Calculated properties

## SiO2 (space group Pna21)
DFT-PBE results
cell volume V (Z = 4): 185.5 Å³

## MgZn4O5 (space group Imm2)
DFT-PBEsol results
unit-cell volume: 236.9 Å³
number of atoms in the cell: 20

## ZrC (space group P63/mmc)
DFT-r2SCAN results
conventional cell volume: 52.16 Å³
number of formula units Z: 2

## tetragonal Fe$_6$PdPt (space group P4/mmm, #123)
EAM (force field) results
volume of the conventional unit cell (8 atoms): 98.35 Å³

## cubic TaMoW$_2$ (space group Fm-3m, #225)
DFT-PBEsol results
cell volume V (16 atoms): 255.8 Å³

## D022 NbGa$_3$
MACE-MPA-0 (machine-learned potential) results
volume of the unit cell: 126.2 Å³
number of formula units Z: 2

## rhombohedral Cd$_2$Zn$_5$Te$_7$ (space group R3m, #160)
DFT-r2SCAN results
unit cell volume (hexagonal axes): 1276 Å³
number of formula units Z: 3

## monoclinic CsLiAu$_2$S$_2$ (space group C2/m, #12)
DFT-PBE results
conventional cell volume: 395.0 Å³
number of formula units Z: 2

## monoclinic InAl$_3$N$_3$P (space group Cm, #8)
MS-PBEl results
unit-cell volume (16 atoms): 247.3 Å³

## hexagonal LiV$_{26}$N$_{27}$ (space group P-6m2, #187)
DFT-r2SCAN results
cell volume (Z = 1): 458.5 Å³
volume per atom: 8.490 Å³

## VCoB3 (space group Cmcm)
DFT-r2SCAN results
unit cell volume: 154.0 Å³
number of atoms in the cell: 20

## monoclinic Bi$_4$O$_4$SeTe (space group C2/m, #12)
MACE-MPA-0 (machine-learned potential) results
conventional cell volume (20 atoms): 396.4 Å³